{"formula": "V5Se2", "sg": "I4/mmm", "xc": "PBEsol+DMFT", "Sommerfeld parameter γ [mJ/(mol K²)]": 19.229}
{"formula": "Ge2Sc2Zn", "sg": "P4/mbm", "xc": "r2SCAN", "E_above_hull [meV per atom]": 19, "cohesive energy of the solid [eV atom⁻¹]": 4.17, "D(EF) [per eV per atom]": 0.33, "Sommerfeld constant without mass enhancement [mJ/(mol K²)]": 3.95, "crystallographic density Dx [g/cm^3]": 5.51}
{"formula": "LiPa3Rb4Te8", "sg": "R-3m", "xc": "r2SCAN+rVV10", "E_above_hull [meV per atom]": 29, "cohesive energy of the solid [eV atom⁻¹]": 4.04, "D(EF) [per eV per atom]": 0.45, "Sommerfeld constant without mass enhancement [mJ/(mol K²)]": 17.0, "crystallographic density Dx [g/cm^3]": 5.74, "ΔEf with SOC [eV atom⁻¹]": -1.185}
{"formula": "Sc5Si6", "sg": "Cmmm", "xc": "r2SCAN", "E_above_hull [meV per atom]": 29, "cohesive energy of the solid [eV atom⁻¹]": 5.14, "D(EF) [per eV per atom]": 0.37, "Sommerfeld constant without mass enhancement [mJ/(mol K²)]": 9.6, "crystallographic density Dx [g/cm^3]": 3.34}
{"formula": "Y2MnIr4P3", "sg": "P-4m2", "xc": "r2SCAN", "E_above_hull [meV per atom]": 46, "cohesive energy of the solid [eV atom⁻¹]": 6.06, "D(EF) [per eV per atom]": 0.37, "Sommerfeld constant without mass enhancement [mJ/(mol K²)]": 8.7, "crystallographic density Dx [g/cm^3]": 11.25, "ΔEf with SOC [eV atom⁻¹]": -1.033}
{"formula": "HSeTa", "sg": "P-3m1", "xc": "r2SCAN+rVV10", "E_above_hull [meV per atom]": 36, "cohesive energy of the solid [eV atom⁻¹]": 5.07, "D(EF) [per eV per atom]": 0.15, "Sommerfeld constant without mass enhancement [mJ/(mol K²)]": 1.08, "crystallographic density Dx [g/cm^3]": 9.87, "ΔEf with SOC [eV atom⁻¹]": -0.610}
{"formula": "Gd2O5Zr", "sg": "Cmcm", "xc": "r2SCAN", "average atomic volume at 300 K [Å³/atom]": 16.28, "ρ(300 K) [g/cm^3]": 6.19, "static-lattice bulk modulus [GPa]": 144, "bulk modulus of elasticity at 0 K [GPa]": 142, "bulk modulus of elasticity at 300 K [GPa]": 141, "heat capacity Cp at 300 K [J/(mol K)]": 162.4}
{"formula": "Hf5ScZn6", "sg": "Immm", "xc": "r2SCAN", "E_above_hull [meV per atom]": 22, "cohesive energy of the solid [eV atom⁻¹]": 3.98, "D(EF) [per eV per atom]": 0.53, "Sommerfeld constant without mass enhancement [mJ/(mol K²)]": 15.0, "crystallographic density Dx [g/cm^3]": 10.38, "ΔEf with SOC [eV atom⁻¹]": -0.254}
{"formula": "Al5As2PSe3", "sg": "Pmm2", "xc": "r2SCAN", "CV at 50 K [J/(mol K)]": 62, "CV at 100 K [J/(mol K)]": 130, "CV at 200 K [J/(mol K)]": 209, "CV at 298 K [J/(mol K)]": 241, "CV at 600 K [J/(mol K)]": 265, "CV at 1000 K [J/(mol K)]": 271}
{"formula": "AuPt2Zn7", "sg": "P3m1", "xc": "r2SCAN", "E_above_hull [meV per atom]": 89, "cohesive energy of the solid [eV atom⁻¹]": 2.82, "D(EF) [per eV per atom]": 0.28, "Sommerfeld constant without mass enhancement [mJ/(mol K²)]": 6.6, "crystallographic density Dx [g/cm^3]": 10.66, "ΔEf with SOC [eV atom⁻¹]": -0.300}
{"formula": "FeNa2O4Pd", "sg": "P2/m", "xc": "r2SCAN+U", "E_above_hull [meV per atom]": 66, "D(EF) [per eV per atom]": 0.04, "Sommerfeld constant without mass enhancement [mJ/(mol K²)]": 0.72, "crystallographic density Dx [g/cm^3]": 5.15}
{"formula": "CaGa4Mg", "sg": "Immm", "xc": "r2SCAN", "E_above_hull [meV per atom]": 35, "cohesive energy of the solid [eV atom⁻¹]": 2.89, "D(EF) [per eV per atom]": 0.28, "Sommerfeld constant without mass enhancement [mJ/(mol K²)]": 4.02, "crystallographic density Dx [g/cm^3]": 4.78}